DFT results

BaSiB2Se6 [P1, No. 1]; r2SCAN (remark: signs depend on the cell's orientation); EO coefficient r22: 3.07 pm/V; EO coefficient r11: 2.20 pm/V; EO coefficient r33: 1.85 pm/V; EO coefficient r13: 1.49 pm/V; EO coefficient r53: -1.48 pm/V; EO coefficient r31: -1.28 pm/V
LaMg6Ni6 [Immm, No. 71]; r2SCAN; small-sphere absorption in water over the 400–700 nm range: 19 μm²/μm³; small-sphere absorption in water over the 700–1350 nm range: 4.4 μm²/μm³
chalcopyrite MgGeSb2; r2SCAN+rVV10; average volume per atom: 31.0 Å³/atom
BaZn2Hf2O7 [I4/mmm, No. 139]; r2SCAN shifted to the HSE06 gap; refractive index for 589 nm light polarised normal to the c axis: 2.06; refractive index along the c axis at 589 nm: 2.03
Nb3Mo5 [Im-3m]; r2SCAN; Nb 4d partial density of states at the Fermi level per eV per Nb atom: 0.31; Mo 4d partial density of states at the Fermi level per eV per Mo atom: 0.44
NaLiTa2S4 [P-3m1], -0.5% biaxial strain in the (0001) plane; HSE06; calculated band gap Eg: 1.06 eV
In0.125Al0.875P/In0.25Al0.5Ga0.25P heterostructure, strained to In0.125Al0.875P (001); HSE06 + spin-orbit coupling; electron barrier from the first layer into the second layer: 0.215 eV; hole barrier from the first layer into the second layer: -0.246 eV; calculated band gap Eg of the first layer: 2.202 eV; calculated band gap Eg of the second layer: 2.170 eV
Ba2VOF6 [Cc, No. 9]; r2SCAN+U shifted to the HSE06 gap; direct-transition absorption onset at α = 1 × 10⁴ cm⁻¹: 5.82 eV; calculated E_onset − Eg: 2.30 eV; direct-transition absorption onset at α = 10 × 10⁴ cm⁻¹: 6.14 eV; direct optical absorption coefficient α at λ = 589 nm: 0.00 per μm; ideal solar cell efficiency η (thickness L = 0.5 μm, direct absorption): 0.1 %